Computed values

Formula & Space group & Method & Plasma frequency [eV] & r.m.s. Fermi speed [×10⁵ m/s] & ρ$_{0λ}$ product [×10⁻¹⁶ Ω m²] & Minimum plasma energy ħω_p [eV] & Maximum plasma frequency [eV] & Product of resistivity and electron mean free path along the most favourable axis [×10⁻¹⁶ Ω m²] \\
\hline
Sc2Au6In & C2/m & r²SCAN & 3.98 & 5.98 & 20.2 & 2.94 & 4.83 & 14.0 \\
HfIrSn & P-62m & r²SCAN & 2.97 & 6.24 & 36.5 & 0.84 & 5.00 & 13.3 \\
Ti10AuSb5 & I422 & r²SCAN & 1.85 & 1.95 & 30.9 & 1.10 & 2.80 & 15.0 \\
Ba$_2$Mg$_5$In$_5$ & Pmmm & r²SCAN & 4.25 & 6.85 & 19.8 & 3.92 & 4.81 & 16.5 \\
CrFe$_2$Pt & I4/mmm & r²SCAN & 5.16 & 5.12 & 10.4 & 4.95 & 5.57 & 9.70 \\
Zr2SbAs & P63/mmc & r²SCAN & 2.50 & 4.36 & 37.4 & 2.22 & 2.62 & 34.0 \\
CrPt$_8$ & I4/mmm & r²SCAN & 6.24 & 3.91 & 5.81 & 6.18 & 6.34 & 5.54 \\
LaAgIn2 & I4/mmm & r²SCAN & 4.08 & 6.43 & 20.1 & 3.26 & 4.44 & 17.4 \\
Pt$_6$InSb & P4/mmm & r²SCAN & 2.37 & 3.20 & 29.3 & 2.32 & 2.40 & 29.2 \\
Zr$_2$AsP & P6$_3$/mmc & r²SCAN & 3.00 & 5.02 & 29.6 & 2.35 & 3.28 & 25.6 \\
SnTeSe & Pnma & r2SCAN+rVV10 & 1.09 & 3.55 & 165 & 0.53 & 1.70 & 74.0 \\
PdPtSn & P63/mmc & r²SCAN & 6.68 & 8.34 & 9.61 & 5.47 & 7.21 & 8.66 \\